titanium monoselenide (TiSe), (11-20)-oriented film, about 8 Å thick, with S for the outermost Se by GGA-PBEsol -> mean nearest-neighbour (NN) spacing 2.472 Å, thickness excluding van der Waals radii 6.693 Å, shortest interatomic distance between a substituted site and the remainder of the film 2.463 Å
LiYCu2P2(01-11) surface in P-3m1, top layer Li, then Cu by r²SCAN -> work function Φ 2.21 eV
TaVNi6 in Cmmm, +1% uniaxial strain along [100] by r²SCAN -> lowest ω_opt(Γ) (< 0 if imaginary) 114.7 1/cm
Sc4PtCu3 in P4/mmm by r²SCAN -> bulk resistivity times mean free path along the axis where the product is largest 11.0 ×10⁻¹⁶ Ω m²
sinoite (disilicon dinitride oxide), oxygen–fluorine complex (O_N–F_O) by HSE (remark: shallow levels aren't counted) -> max. stable charge state 2 e, lowest stable charge state -2 e
C24H32FeN8O4 in P-1 by r2SCAN+rVV10 -> energy above hull (E_hull) 206 meV atom⁻¹, energy of cohesion 4.72 eV/atom, mass per unit volume 1.40 g/cm^3
Hf0.57Si0.24Mg0.19O1.81 glass by r2SCAN+rVV10 (remark: a learned potential made the glass) -> specific heat capacity in the harmonic approximation at 100 K 0.139 kJ/(kg K), specific heat capacity in the harmonic approximation at 150 K 0.212 kJ/(kg K), specific heat capacity in the harmonic approximation at 200 K 0.271 kJ/(kg K), specific heat capacity in the harmonic approximation at 250 K 0.316 kJ/(kg K), specific heat capacity in the harmonic approximation at 300 K 0.351 kJ/(kg K), specific heat capacity in the harmonic approximation at 400 K 0.398 kJ/(kg K)
Zn3MnFe8O16 in P-4m2 by r2SCAN+U and HSE06 (remark: signs depend on the cell's orientation) -> e15 0.09 C/m2, e31 0.10 C/m2
BaCaPdSi3 in Fmmm by r²SCAN -> ΔEf -0.64 eV/atom
In3Ga3P5As in P3m1, -1% uniaxial strain along [1-100] by PET-MAD-S 1.6 (machine-learned potential) -> volume per atom 23.3 Å^3/atom
zinc sulphide (ZnS) in P3m1 by r²SCAN -> root mean square atomic displacement (Zn, ∥ c, 298 K) 0.103 Å, r.m.s. amplitude of thermal vibration of Zn transverse to the c-axis at T = 298 K 0.102 Å, root mean square atomic displacement (S, ∥ c, 298 K) 0.090 Å, r.m.s. amplitude of thermal vibration of S transverse to the c-axis at T = 298 K 0.090 Å
Eu3Ir4Ge4 in I-43m by r²SCAN -> Fermi-level DOS projected onto Eu 5d orbitals (per eV per Eu atom) 0.32, Fermi-level DOS projected onto Eu 4f orbitals (per eV per Eu atom) 1.37, Fermi-level DOS projected onto Ir 5d orbitals (per eV per Ir atom) 0.45, Fermi-level DOS projected onto Ge 4s orbitals (per eV per Ge atom) 0.043, Fermi-level DOS projected onto Ge 4p orbitals (per eV per Ge atom) 0.24
monolayer Bi2Te3 stacked on monolayer InSe by r2SCAN+rVV10 -> Eb 12.47 meV Å⁻², d_interlayer 3.574 Å
half-Heusler TaRuSb, +1.2% uniaxial strain along [001] by DFT-LDA -> E_strain 1.530 meV atom⁻¹, longitudinal stress in uniaxial tension (+) or compression (−) 2.332 GPa
CsCl-type CoSi in Pm-3m, -4.5% biaxial strain in the (001) plane by GGA-PBEsol -> volume per atom 10.4 Å^3/atom
NbIrPb in F-43m by HSE -> lowest ω_opt(Γ) (< 0 if imaginary) 161.8 1/cm